We ran r²SCAN on HgGaAlS3Se in P1 and found that its volume of the unit cell is 165.4 Å³ and its number of atoms in the cell is 7.